{"formula": "GaPdY", "sg": "P-6m2, hexagonal", "xc": "r²SCAN", "formation energy relative to the convex hull [meV per atom]": 41, "cohesive energy (E_coh) [eV atom⁻¹]": 4.59, "electronic DOS g(EF) [per eV per atom]": 0.55, "γ_band [mJ/(mol K²)]": 3.93, "volumetric mass density [g/cm3]": 7.27}
{"formula": "Ni7La2P4", "sg": "Pmn21, orthorhombic", "xc": "r²SCAN", "formation energy relative to the convex hull [meV per atom]": 8, "cohesive energy (E_coh) [eV atom⁻¹]": 5.04, "electronic DOS g(EF) [per eV per atom]": 0.53, "γ_band [mJ/(mol K²)]": 16.1, "volumetric mass density [g/cm3]": 7.19}
{"formula": "InIr6Zr5", "sg": "Immm, orthorhombic", "xc": "r²SCAN", "formation energy relative to the convex hull [meV per atom]": 73, "cohesive energy (E_coh) [eV atom⁻¹]": 6.95, "electronic DOS g(EF) [per eV per atom]": 0.62, "γ_band [mJ/(mol K²)]": 17.5, "volumetric mass density [g/cm3]": 13.63, "formation energy with SOC [eV atom⁻¹]": -0.803}
{"formula": "Ca3Cu4Ge4", "sg": "Immm", "xc": "r²SCAN", "formation energy relative to the convex hull [meV per atom]": 7, "cohesive energy (E_coh) [eV atom⁻¹]": 3.86, "electronic DOS g(EF) [per eV per atom]": 0.38, "γ_band [mJ/(mol K²)]": 9.7, "volumetric mass density [g/cm3]": 5.28}
{"formula": "GeSi64", "sg": "P-43m, cubic", "xc": "r²SCAN", "formation energy relative to the convex hull [meV per atom]": 70, "cohesive energy (E_coh) [eV atom⁻¹]": 4.59, "electronic DOS g(EF) [per eV per atom]": 0.25, "γ_band [mJ/(mol K²)]": 37.7, "volumetric mass density [g/cm3]": 2.38}
{"formula": "Ni2BaSi2", "sg": "I4/mmm, tetragonal", "xc": "r²SCAN", "formation energy relative to the convex hull [meV per atom]": 77, "cohesive energy (E_coh) [eV atom⁻¹]": 4.65, "electronic DOS g(EF) [per eV per atom]": 0.47, "γ_band [mJ/(mol K²)]": 5.50, "volumetric mass density [g/cm3]": 5.30}
{"formula": "Al2Pt2CoFeHf2", "sg": "P-4m2, tetragonal", "xc": "r²SCAN", "formation energy relative to the convex hull [meV per atom]": 95, "cohesive energy (E_coh) [eV atom⁻¹]": 5.88, "electronic DOS g(EF) [per eV per atom]": 0.30, "γ_band [mJ/(mol K²)]": 5.68, "volumetric mass density [g/cm3]": 12.41, "formation energy with SOC [eV atom⁻¹]": -0.800}
{"formula": "Eu3Au", "sg": "Pnma", "xc": "r²SCAN", "formation energy relative to the convex hull [meV per atom]": 0.0, "cohesive energy (E_coh) [eV atom⁻¹]": 2.98, "electronic DOS g(EF) [per eV per atom]": 1.05, "γ_band [mJ/(mol K²)]": 9.92, "volumetric mass density [g/cm3]": 7.89, "formation energy with SOC [eV atom⁻¹]": -0.504}